NdMn4Al8 (space group I4/mmm) by DFT (r2SCAN) → net non-4f magnetic moment 0.00 μB per formula unit
Sm2Ru3Sn5 (space group I-43m) by DFT (r2SCAN) → net non-4f magnetic moment 0.38 μB per formula unit, non-4f contribution to the magnetisation 0.021 T, percent spin polarization at the Fermi level excluding 4f moments -4
BaPr2CoS5 (space group I4/mcm) by DFT (r2SCAN) → net non-4f magnetic moment 0.00 μB per formula unit
Ba2Nd2Cu2Ti2O11 (space group P4/mmm) by r2SCAN+U → net non-4f magnetic moment 0.00 μB per formula unit
Cs2Er2NpS6 (space group C2/m) by r2SCAN+rVV10 → net non-4f magnetic moment 0.00 μB per formula unit